Computed values

r²SCAN run on AgGaSiSe4 (Pc) finished: cell volume V (Z = 2) = 353.6 Å³
r²SCAN run on Zn2SiO4-V finished: unit cell volume (Z = 8) = 555.8 Å³